| formula | symmetry | system | theory | lowest zone-center optical phonon frequency (negative if imaginary) [cm^-1] |
|---|---|---|---|---|
| AsIn₄NPSb | Cm, no. 8 | ε = +1.5% along [010], all other strain components zero | PET-OMat-S+D3(BJ) (machine-learned potential) | 36.83 |